First-principles data

Within r²SCAN, NiPdY3 (C2/m) is found to have a shear modulus of 26 GPa and an elastic modulus of 70 GPa.
Within r²SCAN, CaNi5P2 (Immm) is found to have a shear modulus of 73.0 GPa, an elastic modulus of 188 GPa, a Poisson coefficient of 0.29, a volumetric mass density of 6.40 g/cm3, a bulk modulus under hydrostatic loading of 146 GPa and an A^U of 0.53.
CsSi(P2O7)F (P21) was studied in r²SCAN, where its shear modulus equals 24.0 GPa, its elastic modulus equals 60.2 GPa, its Poisson coefficient equals 0.26, its volumetric mass density equals 3.36 g/cm3, its bulk modulus under hydrostatic loading equals 37.2 GPa and its A^U equals 2.8.
CuFeLuO5Sr (P4mm) was studied in r2SCAN+U, where its shear modulus equals 66 GPa and its elastic modulus equals 169 GPa.
Within r²SCAN, As3YZr2 (Immm) is found to have a shear modulus of 65.0 GPa, an elastic modulus of 163 GPa, a Poisson coefficient of 0.25, a volumetric mass density of 6.37 g/cm3, a bulk modulus under hydrostatic loading of 110 GPa and an A^U of 1.3.
B6Ta2Ti3 (Cmmm) was studied in r²SCAN, where its shear modulus equals 224 GPa and its elastic modulus equals 523 GPa.
Cd2SnSiP4 (I-4) was studied in r²SCAN, where its shear modulus equals 36 GPa and its elastic modulus equals 93 GPa.
CoLa3Sn7 (Amm2) was studied in r²SCAN, where its shear modulus equals 37.1 GPa, its elastic modulus equals 93.5 GPa, its Poisson coefficient equals 0.26, its volumetric mass density equals 7.38 g/cm3, its bulk modulus under hydrostatic loading equals 64.2 GPa and its A^U equals 0.21.
CuC6O4N8H4 (P-1) was studied in r2SCAN+rVV10, where its shear modulus equals 12.0 GPa, its elastic modulus equals 31.3 GPa, its Poisson coefficient equals 0.30, its volumetric mass density equals 2.14 g/cm3, its bulk modulus under hydrostatic loading equals 23.6 GPa and its A^U equals 3.6.
Within r²SCAN, HfNi6Sb (P4/mmm) is found to have a shear modulus of 88.8 GPa, an elastic modulus of 231 GPa, a Poisson coefficient of 0.30, a volumetric mass density of 10.8 g/cm3, a bulk modulus under hydrostatic loading of 193 GPa and an A^U of 0.26.
Within r²SCAN, O6ScY3 (R-3) is found to have a shear modulus of 68 GPa and an elastic modulus of 179 GPa.
Within r2SCAN+rVV10, La2MgCBi (P4/mmm) is found to have a shear modulus of 45.4 GPa, an elastic modulus of 112 GPa, a Poisson coefficient of 0.23, a volumetric mass density of 6.90 g/cm3, a bulk modulus under hydrostatic loading of 70.4 GPa and an A^U of 0.30.
ordered Ba3Sb0.5P1.5 (P2_1/m) was studied in r²SCAN, where its shear modulus equals 12 GPa and its elastic modulus equals 33 GPa.
Cu2RhSc8 (C2/m) was studied in r²SCAN, where its shear modulus equals 36.3 GPa, its elastic modulus equals 94.4 GPa, its Poisson coefficient equals 0.30, its volumetric mass density equals 4.39 g/cm3, its bulk modulus under hydrostatic loading equals 78.8 GPa and its A^U equals 0.51.
Within r²SCAN, AgAuMnZn (F-43m) is found to have a shear modulus of 26.5 GPa, an elastic modulus of 73.9 GPa, a Poisson coefficient of 0.39, a volumetric mass density of 11.1 g/cm3, a bulk modulus under hydrostatic loading of 115 GPa and an A^U of 12.
CeRh6Ge4 (P-6m2) was studied in r²SCAN, where its shear modulus equals 81.6 GPa, its elastic modulus equals 214 GPa, its Poisson coefficient equals 0.31, its volumetric mass density equals 10.2 g/cm3, its bulk modulus under hydrostatic loading equals 189 GPa and its A^U equals 0.09.
Within r2SCAN+rVV10, CuLa2ScTe5 (Cmc2_1) is found to have a shear modulus of 30.5 GPa, an elastic modulus of 77.7 GPa, a Poisson coefficient of 0.27, a volumetric mass density of 6.52 g/cm3, a bulk modulus under hydrostatic loading of 56.9 GPa and an A^U of 0.13.
NbMoIr2 (P4/mmm) was studied in r²SCAN, where its shear modulus equals 147 GPa, its elastic modulus equals 379 GPa, its Poisson coefficient equals 0.29, its volumetric mass density equals 15.6 g/cm3, its bulk modulus under hydrostatic loading equals 303 GPa and its A^U equals 0.85.
Ba2RhOF6 (Cc) was studied in r²SCAN, where its shear modulus equals 30.4 GPa, its elastic modulus equals 79.1 GPa, its Poisson coefficient equals 0.30, its volumetric mass density equals 5.48 g/cm3, its bulk modulus under hydrostatic loading equals 64.3 GPa and its A^U equals 0.47.
Within r2SCAN+U, CrO12P3TiZn (R3c) is found to have a shear modulus of 63.0 GPa, an elastic modulus of 166 GPa, a Poisson coefficient of 0.32, a volumetric mass density of 3.48 g/cm3, a bulk modulus under hydrostatic loading of 149 GPa and an A^U of 0.16.
Within r²SCAN, tetragonal S2Si is found to have a shear modulus of 22 GPa and an elastic modulus of 53 GPa.
ZnInSnS4 (Imma) was studied in r²SCAN, where its shear modulus equals 26.6 GPa, its elastic modulus equals 71.0 GPa, its Poisson coefficient equals 0.34, its volumetric mass density equals 4.59 g/cm3, its bulk modulus under hydrostatic loading equals 71.7 GPa and its A^U equals 0.86.
B2KO6Ta (R-3) was studied in r²SCAN, where its shear modulus equals 37 GPa and its elastic modulus equals 92 GPa.
Within r²SCAN, HfPd2Zn (I4/mmm) is found to have a shear modulus of 54.7 GPa, an elastic modulus of 148 GPa, a Poisson coefficient of 0.35, a volumetric mass density of 12 g/cm3, a bulk modulus under hydrostatic loading of 168 GPa and an A^U of 2.2.